{"compound": "TiCoSi", "space_group": "Pnma", "method": "DFT-r2SCAN", "remark": "metallic, and in good metals electrons carry most of the heat", "Pugh's ratio B/G": 1.76, "longitudinal sound velocity [km s⁻¹]": 7.51, "speed of sound (transverse waves) [km s⁻¹]": 4.27, "mean sound speed [km s⁻¹]": 4.75, "θ_D [K]": 603, "amorphous limit of the lattice thermal conductivity [W/m-K]": 1.6}
{"compound": "SrSnGe", "space_group": "P3m1", "method": "DFT-r2SCAN", "remark": "metallic, and in good metals electrons carry most of the heat", "Pugh's ratio B/G": 1.64, "longitudinal sound velocity [km s⁻¹]": 3.89, "speed of sound (transverse waves) [km s⁻¹]": 2.26, "mean sound speed [km s⁻¹]": 2.51, "θ_D [K]": 242, "amorphous limit of the lattice thermal conductivity [W/m-K]": 0.49}
{"compound": "ScCo₂B₂", "space_group": "I4/mmm", "method": "DFT-r2SCAN", "remark": "metallic, and in good metals electrons carry most of the heat", "Pugh's ratio B/G": 1.33, "longitudinal sound velocity [km s⁻¹]": 7.81, "speed of sound (transverse waves) [km s⁻¹]": 4.79, "mean sound speed [km s⁻¹]": 5.29, "θ_D [K]": 729, "amorphous limit of the lattice thermal conductivity [W/m-K]": 2.1}
{"compound": "Zr₄Ru₂Rh", "space_group": "R3̄m", "method": "DFT-r2SCAN", "remark": "metallic, and in good metals electrons carry most of the heat", "Pugh's ratio B/G": 3.00, "longitudinal sound velocity [km s⁻¹]": 5.19, "speed of sound (transverse waves) [km s⁻¹]": 2.49, "mean sound speed [km s⁻¹]": 2.80, "θ_D [K]": 311, "amorphous limit of the lattice thermal conductivity [W/m-K]": 0.79}
{"compound": "Ba7Nb6O21", "space_group": "R-3m", "method": "DFT-r2SCAN", "remark": "metallic, and in good metals electrons carry most of the heat", "Pugh's ratio B/G": 1.91, "longitudinal sound velocity [km s⁻¹]": 6.03, "speed of sound (transverse waves) [km s⁻¹]": 3.35, "mean sound speed [km s⁻¹]": 3.73, "θ_D [K]": 458, "amorphous limit of the lattice thermal conductivity [W/m-K]": 1.2}
{"compound": "Ni₆Rh₂Zn", "space_group": "C2/m", "method": "DFT-r2SCAN", "remark": "metallic, and in good metals electrons carry most of the heat", "Pugh's ratio B/G": 2.33, "longitudinal sound velocity [km s⁻¹]": 5.81, "speed of sound (transverse waves) [km s⁻¹]": 3.04, "mean sound speed [km s⁻¹]": 3.40, "θ_D [K]": 447, "amorphous limit of the lattice thermal conductivity [W/m-K]": 1.3}
{"compound": "Bi2FeO(SeO3)2Cl3", "space_group": "P21/m", "method": "r²SCAN+U+rVV10", "Pugh's ratio B/G": 1.97, "longitudinal sound velocity [km s⁻¹]": 3.79, "speed of sound (transverse waves) [km s⁻¹]": 2.08, "mean sound speed [km s⁻¹]": 2.32, "θ_D [K]": 271, "amorphous limit of the lattice thermal conductivity [W/m-K]": 0.68}
{"compound": "L12 DyAl₃", "method": "DFT-r2SCAN", "remark": "metallic, and in good metals electrons carry most of the heat", "Pugh's ratio B/G": 1.16, "longitudinal sound velocity [km s⁻¹]": 5.83, "speed of sound (transverse waves) [km s⁻¹]": 3.69, "mean sound speed [km s⁻¹]": 4.06, "θ_D [K]": 453, "amorphous limit of the lattice thermal conductivity [W/m-K]": 1.0}
{"compound": "WRh₃Al₂", "space_group": "P4/mmm", "method": "DFT-r2SCAN", "remark": "metallic, and in good metals electrons carry most of the heat", "Pugh's ratio B/G": 1.75, "longitudinal sound velocity [km s⁻¹]": 6.29, "speed of sound (transverse waves) [km s⁻¹]": 3.59, "mean sound speed [km s⁻¹]": 3.98, "θ_D [K]": 497, "amorphous limit of the lattice thermal conductivity [W/m-K]": 1.3}
{"compound": "Na2MgSi5O12", "space_group": "P2/c", "method": "DFT-r2SCAN", "Pugh's ratio B/G": 1.60, "longitudinal sound velocity [km s⁻¹]": 8.52, "speed of sound (transverse waves) [km s⁻¹]": 4.97, "mean sound speed [km s⁻¹]": 5.51, "θ_D [K]": 758, "amorphous limit of the lattice thermal conductivity [W/m-K]": 2.2}
{"compound": "Ti₃CrCo₂", "space_group": "Cmmm", "method": "DFT-r2SCAN", "remark": "metallic, and in good metals electrons carry most of the heat", "Pugh's ratio B/G": 1.85, "longitudinal sound velocity [km s⁻¹]": 5.98, "speed of sound (transverse waves) [km s⁻¹]": 3.35, "mean sound speed [km s⁻¹]": 3.73, "θ_D [K]": 465, "amorphous limit of the lattice thermal conductivity [W/m-K]": 1.2}
{"compound": "Sr2MnO3Cl", "space_group": "P4/nmm", "method": "r²SCAN+U", "Pugh's ratio B/G": 1.53, "longitudinal sound velocity [km s⁻¹]": 5.18, "speed of sound (transverse waves) [km s⁻¹]": 3.07, "mean sound speed [km s⁻¹]": 3.40, "θ_D [K]": 403, "amorphous limit of the lattice thermal conductivity [W/m-K]": 1.0}
{"compound": "LiLa2RuO6", "space_group": "P21/c", "method": "DFT-r2SCAN", "Pugh's ratio B/G": 1.78, "longitudinal sound velocity [km s⁻¹]": 5.32, "speed of sound (transverse waves) [km s⁻¹]": 3.01, "mean sound speed [km s⁻¹]": 3.35, "θ_D [K]": 433, "amorphous limit of the lattice thermal conductivity [W/m-K]": 1.2}
{"compound": "CoRh4Al5", "space_group": "P4/mmm", "method": "DFT-r2SCAN", "remark": "metallic, and in good metals electrons carry most of the heat", "Pugh's ratio B/G": 1.72, "longitudinal sound velocity [km s⁻¹]": 6.87, "speed of sound (transverse waves) [km s⁻¹]": 3.93, "mean sound speed [km s⁻¹]": 4.37, "θ_D [K]": 555, "amorphous limit of the lattice thermal conductivity [W/m-K]": 1.5}
{"compound": "InF₄", "space_group": "C2/m", "method": "r²SCAN+rVV10", "Pugh's ratio B/G": 2.81, "longitudinal sound velocity [km s⁻¹]": 2.79, "speed of sound (transverse waves) [km s⁻¹]": 1.37, "mean sound speed [km s⁻¹]": 1.54, "θ_D [K]": 183, "amorphous limit of the lattice thermal conductivity [W/m-K]": 0.49}
{"compound": "Hf₂TiNbC₄", "space_group": "P2/m", "method": "DFT-r2SCAN", "remark": "metallic, and in good metals electrons carry most of the heat", "Pugh's ratio B/G": 1.30, "longitudinal sound velocity [km s⁻¹]": 7.43, "speed of sound (transverse waves) [km s⁻¹]": 4.58, "mean sound speed [km s⁻¹]": 5.05, "θ_D [K]": 665, "amorphous limit of the lattice thermal conductivity [W/m-K]": 1.8}
{"compound": "ZrOsSi", "space_group": "Pnma", "method": "DFT-r2SCAN", "remark": "metallic, and in good metals electrons carry most of the heat", "Pugh's ratio B/G": 1.96, "longitudinal sound velocity [km s⁻¹]": 5.84, "speed of sound (transverse waves) [km s⁻¹]": 3.22, "mean sound speed [km s⁻¹]": 3.59, "θ_D [K]": 422, "amorphous limit of the lattice thermal conductivity [W/m-K]": 1.1}
{"compound": "ordered Sn₀.₅Ge₀.₅F₃", "space_group": "C2/m", "method": "DFT-r2SCAN", "Pugh's ratio B/G": 2.26, "longitudinal sound velocity [km s⁻¹]": 3.06, "speed of sound (transverse waves) [km s⁻¹]": 1.61, "mean sound speed [km s⁻¹]": 1.80, "θ_D [K]": 227, "amorphous limit of the lattice thermal conductivity [W/m-K]": 0.63}
{"compound": "Zr₄CoAu", "space_group": "P4/mcc", "method": "DFT-r2SCAN", "remark": "metallic, and in good metals electrons carry most of the heat", "Pugh's ratio B/G": 4.83, "longitudinal sound velocity [km s⁻¹]": 4.25, "speed of sound (transverse waves) [km s⁻¹]": 1.71, "mean sound speed [km s⁻¹]": 1.94, "θ_D [K]": 213, "amorphous limit of the lattice thermal conductivity [W/m-K]": 0.58}
{"compound": "Y₉Al₅S₂₁", "space_group": "R3", "method": "DFT-r2SCAN", "Pugh's ratio B/G": 1.77, "longitudinal sound velocity [km s⁻¹]": 5.67, "speed of sound (transverse waves) [km s⁻¹]": 3.22, "mean sound speed [km s⁻¹]": 3.58, "θ_D [K]": 386, "amorphous limit of the lattice thermal conductivity [W/m-K]": 0.88}
{"compound": "Ag4OF2", "space_group": "C2/m", "method": "DFT-r2SCAN", "remark": "metallic, and in good metals electrons carry most of the heat", "Pugh's ratio B/G": 4.34, "longitudinal sound velocity [km s⁻¹]": 3.65, "speed of sound (transverse waves) [km s⁻¹]": 1.53, "mean sound speed [km s⁻¹]": 1.73, "θ_D [K]": 212, "amorphous limit of the lattice thermal conductivity [W/m-K]": 0.63}
{"compound": "MnS3O9", "space_group": "Cc", "method": "r²SCAN+U", "Pugh's ratio B/G": 2.15, "longitudinal sound velocity [km s⁻¹]": 3.33, "speed of sound (transverse waves) [km s⁻¹]": 1.79, "mean sound speed [km s⁻¹]": 1.99, "θ_D [K]": 243, "amorphous limit of the lattice thermal conductivity [W/m-K]": 0.64}
{"compound": "Sr₂Zn₄Ga₃Sn", "space_group": "P4̄m2", "method": "DFT-r2SCAN", "remark": "metallic, and in good metals electrons carry most of the heat", "Pugh's ratio B/G": 1.78, "longitudinal sound velocity [km s⁻¹]": 4.08, "speed of sound (transverse waves) [km s⁻¹]": 2.31, "mean sound speed [km s⁻¹]": 2.57, "θ_D [K]": 277, "amorphous limit of the lattice thermal conductivity [W/m-K]": 0.63}
{"compound": "CsU₂O₆", "space_group": "Imma", "method": "r²SCAN+U", "Pugh's ratio B/G": 1.71, "longitudinal sound velocity [km s⁻¹]": 4.50, "speed of sound (transverse waves) [km s⁻¹]": 2.58, "mean sound speed [km s⁻¹]": 2.87, "θ_D [K]": 317, "amorphous limit of the lattice thermal conductivity [W/m-K]": 0.74}
{"compound": "CaIn₂Sb₂", "space_group": "R3̄m", "method": "r²SCAN+rVV10", "remark": "metallic, and in good metals electrons carry most of the heat", "Pugh's ratio B/G": 1.81, "longitudinal sound velocity [km s⁻¹]": 3.76, "speed of sound (transverse waves) [km s⁻¹]": 2.12, "mean sound speed [km s⁻¹]": 2.36, "θ_D [K]": 222, "amorphous limit of the lattice thermal conductivity [W/m-K]": 0.44}
{"compound": "Zr₈VSn₂", "space_group": "Immm", "method": "DFT-r2SCAN", "remark": "metallic, and in good metals electrons carry most of the heat", "Pugh's ratio B/G": 2.21, "longitudinal sound velocity [km s⁻¹]": 4.75, "speed of sound (transverse waves) [km s⁻¹]": 2.52, "mean sound speed [km s⁻¹]": 2.82, "θ_D [K]": 298, "amorphous limit of the lattice thermal conductivity [W/m-K]": 0.69}
{"compound": "Zr₃GeN₂", "space_group": "P6₃/mmc", "method": "DFT-r2SCAN", "remark": "metallic, and in good metals electrons carry most of the heat", "Pugh's ratio B/G": 1.89, "longitudinal sound velocity [km s⁻¹]": 6.79, "speed of sound (transverse waves) [km s⁻¹]": 3.78, "mean sound speed [km s⁻¹]": 4.21, "θ_D [K]": 514, "amorphous limit of the lattice thermal conductivity [W/m-K]": 1.3}
{"compound": "AuSbTe₄", "space_group": "C2/m", "method": "r²SCAN+rVV10", "remark": "metallic, and in good metals electrons carry most of the heat", "Pugh's ratio B/G": 2.11, "longitudinal sound velocity [km s⁻¹]": 2.60, "speed of sound (transverse waves) [km s⁻¹]": 1.40, "mean sound speed [km s⁻¹]": 1.57, "θ_D [K]": 149, "amorphous limit of the lattice thermal conductivity [W/m-K]": 0.31}
{"compound": "Hf₄C₂BiSb", "space_group": "P6̄m2", "method": "DFT-r2SCAN", "remark": "metallic, and in good metals electrons carry most of the heat", "Pugh's ratio B/G": 2.24, "longitudinal sound velocity [km s⁻¹]": 4.29, "speed of sound (transverse waves) [km s⁻¹]": 2.27, "mean sound speed [km s⁻¹]": 2.53, "θ_D [K]": 289, "amorphous limit of the lattice thermal conductivity [W/m-K]": 0.72}
{"compound": "Y₂MnFeSi₂", "space_group": "P4̄m2", "method": "DFT-r2SCAN", "remark": "metallic, and in good metals electrons carry most of the heat", "Pugh's ratio B/G": 1.49, "longitudinal sound velocity [km s⁻¹]": 5.68, "speed of sound (transverse waves) [km s⁻¹]": 3.38, "mean sound speed [km s⁻¹]": 3.74, "θ_D [K]": 420, "amorphous limit of the lattice thermal conductivity [W/m-K]": 0.98}
{"compound": "MgZrRhGa", "space_group": "F4̄3m", "method": "DFT-r2SCAN", "Pugh's ratio B/G": 3.12, "longitudinal sound velocity [km s⁻¹]": 5.02, "speed of sound (transverse waves) [km s⁻¹]": 2.38, "mean sound speed [km s⁻¹]": 2.68, "θ_D [K]": 310, "amorphous limit of the lattice thermal conductivity [W/m-K]": 0.82}
{"compound": "SrCa5", "space_group": "Pmmn", "method": "DFT-r2SCAN", "Pugh's ratio B/G": 1.95, "longitudinal sound velocity [km s⁻¹]": 3.99, "speed of sound (transverse waves) [km s⁻¹]": 2.20, "mean sound speed [km s⁻¹]": 2.45, "θ_D [K]": 205, "amorphous limit of the lattice thermal conductivity [W/m-K]": 0.37}